Simulation summary

Within DFT-r2SCAN, WNa3KO5 (No. 12) is found to have a field gradient Vzz (K) of -1.25 ×10²¹ V/m², a field gradient's asymmetry (K) of 0.94, a quadrupole coupling size (K) of 1.82 MHz, a highest NQR line (K) of 1.03 MHz, a field gradient Vzz (W) of -35.7 ×10²¹ V/m² and a field gradient's asymmetry (W) of 0.09.

Within DFT-r2SCAN, FeCo2Al4 (I4/mmm) is found to have a shear modulus of 102 GPa, a Young's modulus of 244 GPa, a Poisson ratio of 0.19, a density of 5.12 g/cm³, a hydrostatic bulk modulus of 133 GPa and a universal anisotropy index of 0.13.